DFT results

Ru$_7$Si$_4$ (ruthenium silicide) [No. 187]
functional: PBE
unit-cell volume (11 atoms): 157.7 Å³
volume per atom: 14.33 Å³

Ga$_2$SeTe$_2$ [No. 9]
functional: PBEsol
volume of the unit cell: 579.2 Å³
number of atoms in the cell: 20
volume per atom: 28.96 Å³

LuTcB4 [Pmma]
functional: r2SCAN
conventional cell volume (Z = 2): 116.2 Å³

W2Cr [I4/mmm]
functional: r2SCAN
unit cell volume (Z = 2): 86.82 Å³
volume per atom: 14.47 Å³

LiBaInSb$_2$ (lithium barium indium antimonide) [No. 119]
functional: r2SCAN
unit cell volume: 303.1 Å³
number of formula units Z: 2

Tb-Ni-In-Ga compound Tb$_2$Ni$_3$In$_4$Ga$_5$ [No. 63]
functional: PBE
cell volume V: 1033 Å³
number of atoms in the cell: 56

MoTi$_3$NiSi$_7$ (molybdenum titanium nickel silicide) [No. 25]
functional: PBEsol
conventional cell volume (Z = 1): 177.4 Å³
volume per atom: 14.79 Å³

Pb$_5$C$_3$Ge$_2$ [No. 160]
functional: PET-OMat-S (machine-learned potential)
volume of the conventional unit cell (hexagonal axes, 30 atoms): 723.9 Å³

AsSb3Se3Te3 [Pm]
functional: BEEF-vdW
volume of the unit cell: 318.5 Å³
number of atoms in the cell: 10

Ta-W-Mo compound TaW$_2$Mo$_2$ [No. 166]
functional: PET-OMAD-S (machine-learned potential)
unit cell volume (hexagonal axes): 238.4 Å³
number of atoms in the cell: 15
volume per atom: 15.89 Å³

MnIr3Ga2 [P-3m1]
functional: r2SCAN
unit-cell volume (Z = 1): 83.16 Å³
volume per atom: 13.86 Å³

Sc-Ti-Sn compound ScTi$_6$Sn$_4$ [No. 166]
functional: r2SCAN
volume of the conventional unit cell (hexagonal axes, Z = 3): 652.4 Å³